First-principles data

[DFT (LDA)] ZrSnS2Se2 (C2/m), two-dimensional structure, 1 layer: cleavage energy E_cl = 0.25 J m-2
[HSE06+D3] Sb2SSe2 (R-3m), two-dimensional structure, 2 layers: cleavage energy E_cl = 0.24 J m-2
[r²SCAN+D3(BJ)] WMoS2Se2 (C2/m), two-dimensional structure, 2 layers: cleavage energy E_cl = 0.46 J m-2
[HSE06+D3] ZrTeS4 (P2/m), two-dimensional structure, 2 layers: cleavage energy E_cl = 0.24 J m-2